Calculated properties

Compound	Symmetry	Theory	Result
NaTlSe₂	P6̄m2	ωB97X	volume of the conventional unit cell 126.4 Å³; number of atoms in the cell 4
ordered CdSe₀.₅Te₀.₅	R3m	revPBE	volume of the conventional unit cell (hexagonal axes) 404.2 Å³; number of atoms in the cell 12
KMn₂Zn₂As₃	Pmma	DFT (r2SCAN)	volume of the conventional unit cell 350.2 Å³; number of atoms in the cell 16
B2 ZrRu	Pm3̄m	DFT-PBEsol	volume of the conventional unit cell 33.77 Å³; number of atoms in the cell 2; volume per atom 16.88 Å³